| formula | symmetry | method | remark | result |
|---|---|---|---|---|
| CsAu(IO3)4 | C2, #5 | DFT-r2SCAN | - | unit cell volume 643.3 Å³; number of formula units Z 2 |
| Zn2ZrGe2 | Cmcm, #63 | r2SCAN+D3(BJ)-ATM | - | unit-cell volume (Z = 4) 326.9 Å³ |
| In3Ga3Al2Sb8 | P3m1 | PET-OMat-S (machine-learned potential) | - | unit-cell volume (16 atoms) 520.2 Å³; volume per atom 32.51 Å³ |
| Ba2CaC6O6N6 | R-3, #148 | DFT-r2SCAN | - | cell volume (hexagonal axes, 63 atoms) 778.7 Å³ |
| stannite Cu2CdGeTe4 | - | HISS | - | unit cell volume (Z = 2) 456.4 Å³ |
| Zn2CdIn3P3Se3 | Cm, #8 | PET-MAD-S 1.6 (machine-learned potential) | - | unit-cell volume 606.1 Å³; number of formula units Z 2; volume per atom 25.25 Å³ |
| PdCd3 | Pm-3m, #221 | LAK | - | cell volume 81.74 Å³; number of formula units Z 1 |
| Rb2Sr2Zn2Te7 | C2/m, #12 | r2SCAN+rVV10 | - | conventional cell volume 920.1 Å³; number of atoms in the cell 26 |
| Y2Ru2O7 | Fd-3m | DFT-PBEsol | doubtful | unit cell volume (Z = 8) 1021 Å³ |
| Sc2CoIn8 | P4/mmm | DFT-HSE06 | - | unit-cell volume (Z = 1) 237.0 Å³; volume per atom 21.55 Å³ |
| RhCu4Al5 | C2/m, #12 | DFT-PBEsol | - | cell volume V (Z = 2) 276.5 Å³ |
| K4HgSb2 | R-3m, #166 | DFT-PBEsol | - | unit cell volume (hexagonal axes) 910.5 Å³; number of atoms in the cell 21 |
| SiC2O6 | C222, #21 | SevenNet-0+D3(BJ) (machine-learned potential) | - | unit cell volume (18 atoms) 179.5 Å³ |
| BaAl4Se7 | Pc, #7 | optB86b-vdW | - | conventional cell volume 630.2 Å³; number of atoms in the cell 24 |
| Ga2TiS4 | P3m1, #156 | DFT-HSE06 | - | unit cell volume 166.4 Å³; number of formula units Z 1 |
| Y2PdGe2 | P4/mbm, #127 | DFT-PBEsol | - | unit cell volume (Z = 2) 199.6 Å³; volume per atom 19.96 Å³ |
| AgMg2GaSe4 | Pmn21, #31 | DFT-r2SCAN | - | cell volume 409.8 Å³; number of formula units Z 2; volume per atom 25.61 Å³ |
| HfW2S2Se4 | P3m1, #156 | rVV10 | - | unit cell volume 195.9 Å³; number of atoms in the cell 9 |
| Fe4Pd2AlBi | R3m, #160 | PET-OMat-S (machine-learned potential) | - | cell volume V (hexagonal axes, Z = 3) 359.5 Å³ |
| PbCoF4 | C2/m | SevenNet-0 (machine-learned potential) | - | unit cell volume (Z = 2) 190.9 Å³; volume per atom 15.90 Å³ |
| InAl2P3 | P3m1, #156 | PET-MAD-S 1.6+D3(BJ) (machine-learned potential) | - | unit cell volume (6 atoms) 131.2 Å³ |
| InAuNiSn | P3m1, #156 | HSEsol+SOC | - | unit cell volume 75.34 Å³; number of formula units Z 1 |
| LiRhGe | P4/nmm, #129 | DFT-PBE | - | conventional cell volume 101.7 Å³; number of formula units Z 2 |
| AgAlB4 | Immm, #71 | DFT-PBEsol | - | cell volume 112.1 Å³; number of atoms in the cell 12 |
| Na2Tl2IrO6 | C2/m, #12 | DFT-r2SCAN | - | unit cell volume (Z = 2) 312.2 Å³; volume per atom 14.19 Å³ |
| Ta2W2Nb | I4mm, #107 | DFT-r2SCAN | - | unit cell volume 170.3 Å³; number of formula units Z 2 |
| CoO | F-43m, #216 | r2SCAN+U | - | cell volume (Z = 20) 474.8 Å³; volume per atom 11.87 Å³ |
| Ca2BiF | P21/c | DFT-HSE06 | - | conventional cell volume (16 atoms) 424.2 Å³; volume per atom 26.51 Å³ |
| Cs2La4Cu4S9 | C2/m, #12 | r2SCAN+rVV10 | - | volume of the unit cell (38 atoms) 948.1 Å³; volume per atom 24.95 Å³ |
| Be2CdZn2S5 | R3m, #160 | mBEEF | - | unit cell volume (hexagonal axes, Z = 3) 561.0 Å³ |
| Li2CdSnSe4 | I-42m, #121 | DFT-r2SCAN | - | volume of the conventional unit cell 418.1 Å³; number of atoms in the cell 16; volume per atom 26.13 Å³ |
| Ca2MnCrO6 | C2/m, #12 | r2SCAN+U | - | cell volume V 208.0 Å³; number of formula units Z 2 |